{"formula": "InGa5N6", "sg": "Pmc21, #26", "xc": "r²SCAN", "volume of the conventional unit cell [Å³]": 287.8, "number of atoms in the cell": 24, "volume per atom [Å³]": 11.99}
{"formula": "CaYPtGa", "sg": "Amm2, #38", "xc": "r²SCAN", "volume of the unit cell [Å³]": 188.9, "number of formula units Z": 2}
{"formula": "Co2GeSi", "sg": "Pmn21", "xc": "MACE-MPA-0 (machine-learned potential)", "unit cell volume [Å³]": 99.26, "number of formula units Z": 2}
{"formula": "YGa2", "sg": "P6/mmm", "xc": "r²SCAN", "cell volume [Å³]": 62.46, "number of formula units Z": 1}
{"formula": "AgAlCl4", "sg": "C2/m", "xc": "PET-OMat-S+D3(BJ) (machine-learned potential)", "volume of the conventional unit cell (Z = 2) [Å³]": 269.4, "volume per atom [Å³]": 22.45}
{"formula": "InGa2AlP4", "sg": "I-4, #82", "xc": "r²SCAN", "volume of the unit cell [Å³]": 344.7, "number of formula units Z": 2}
{"formula": "HfZr2N", "sg": "Cmmm, #65", "xc": "r²SCAN", "volume of the unit cell [Å³]": 142.1, "number of atoms in the cell": 8, "volume per atom [Å³]": 17.76}
{"formula": "InAlSnCl6", "sg": "Pna21, #33", "xc": "HSEsol", "unit cell volume (Z = 4) [Å³]": 1228}
{"formula": "TiMnSb", "sg": "P4/nmm, #129", "xc": "GGA-PBEsol", "unit cell volume (6 atoms) [Å³]": 99.91}
{"formula": "CuSnSi2O6", "sg": "R-3, #148", "xc": "rev-vdW-DF2", "cell volume (hexagonal axes, 60 atoms) [Å³]": 645.0}
{"formula": "BaAu2GeTe4", "sg": "I222, #23", "xc": "r2SCAN+rVV10", "volume of the unit cell (Z = 2) [Å³]": 525.3, "volume per atom [Å³]": 32.83}
{"formula": "UGeS", "sg": "I4/mmm, #139", "xc": "LDA", "volume of the conventional unit cell (Z = 4) [Å³]": 218.6}
{"formula": "Mg3ZnO4", "sg": "R-3m, #166", "xc": "r²SCAN", "unit cell volume (hexagonal axes, 24 atoms) [Å³]": 224.8}
{"formula": "WSTe", "sg": "P-3m1, #164", "xc": "PBE+D3(BJ)", "unit cell volume (Z = 2) [Å³]": 124.0}
{"formula": "Rb8Se3S", "sg": "Pm-3m", "xc": "PET-MAD-S 1.6+D3(BJ) (machine-learned potential)", "unit cell volume [Å³]": 492.7, "number of formula units Z": 1}
{"formula": "Ag2AuIn", "sg": "P3m1", "xc": "r²SCAN", "unit cell volume [Å³]": 75.36, "number of atoms in the cell": 4}
{"formula": "Pt2CuZn", "sg": "Pmmm", "xc": "MACE-MPA-0 (machine-learned potential)", "conventional cell volume (4 atoms) [Å³]": 57.00, "volume per atom [Å³]": 14.25}
{"formula": "CsLi2GdI6", "sg": "R-3, #148", "xc": "GGA-PBE", "unit cell volume (hexagonal axes, 30 atoms) [Å³]": 1406, "volume per atom [Å³]": 46.87}
{"formula": "Sb3SeBr7", "sg": "P3m1, #156", "xc": "optB86b-vdW", "unit cell volume (11 atoms) [Å³]": 356.0}
{"formula": "ZnInAl", "sg": "P4/nmm, #129", "xc": "GGA-PBEsol", "unit cell volume [Å³]": 112.8, "number of formula units Z": 2, "volume per atom [Å³]": 18.81}
{"formula": "WMoOBr3Cl4", "sg": "P1, #1", "xc": "r2SCAN+rVV10", "conventional cell volume [Å³]": 579.8, "number of atoms in the cell": 20}
{"formula": "Na2LiCoH6", "sg": "Fm-3m, #225", "xc": "PET-OMat-S (machine-learned potential)", "volume of the unit cell (40 atoms) [Å³]": 351.7}
{"formula": "In4Ga3N2As5", "sg": "R3m, #160", "xc": "PET-OMat-S (machine-learned potential)", "volume of the unit cell (hexagonal axes, 42 atoms) [Å³]": 974.7}
{"formula": "Mg3ZnTe4", "sg": "P-43m, #215", "xc": "PET-OMat-S (machine-learned potential)", "volume of the unit cell [Å³]": 266.5, "number of formula units Z": 1}
{"formula": "LiBi3O4Cl2", "sg": "Amm2", "xc": "r2SCAN+rVV10", "volume of the conventional unit cell (Z = 2) [Å³]": 353.4, "volume per atom [Å³]": 17.67}
{"formula": "Mo2Se3S", "sg": "P-6m2", "xc": "r2SCAN+rVV10", "volume of the conventional unit cell [Å³]": 239.6, "number of formula units Z": 2}
{"formula": "InAlSb2", "sg": "P3m1, #156", "xc": "GGA-PBEsol", "unit cell volume [Å³]": 127.4, "number of formula units Z": 1}
{"formula": "GeAs2Te4", "sg": "R-3m", "xc": "LDA", "unit-cell volume (hexagonal axes) [Å³]": 547.8, "number of formula units Z": 3, "volume per atom [Å³]": 26.09}
{"formula": "BaN3Cl", "sg": "P21/m, #11", "xc": "HSE", "cell volume [Å³]": 197.1, "number of atoms in the cell": 10}
{"formula": "CdBe3S2Te2", "sg": "Cmm2, #35", "xc": "GGA-PBEsol", "unit cell volume (16 atoms) [Å³]": 328.1, "volume per atom [Å³]": 20.50}
{"formula": "Au8SF6", "sg": "R-3, #148", "xc": "r²SCAN", "cell volume (hexagonal axes, Z = 3) [Å³]": 730.8}
{"formula": "zinc-blende aluminium arsenide", "xc": "r2SCAN+D3(BJ)", "volume of the conventional unit cell [Å³]": 180.4, "number of formula units Z": 4}